Cu4InB6Se6 (No. 148) (temperature: 300) was studied in Boltzmann equation in the hybrid HSE06, where its mean relative phonon linewidth at 300 K (BTE, HSE06) equals 5.59 %.
Within Boltzmann equation in the hybrid HSE06, SrMgFe(PO4)2 (No. 2) (temperature: 300) is found to have a mean relative phonon linewidth at 300 K (BTE, HSE06) of 7.61 % and a relative coherence contribution to the lattice thermal conductivity at 300 K (BTE, HSE06) of 49.95 %.